r2SCAN + SOC predicts that the Fe-Ni-Cu compound FeNi3Cu (P2_1/m) has a m_orb(Cu) for M ∥ b of 0.001 Bohr magnetons.